{"compound": "SnFe2Br6Cl2", "space_group": "P-3, no. 147", "method": "r2SCAN+U+rVV10", "cell volume (11 atoms) [Å³]": 378.3, "volume per atom [Å³]": 34.39}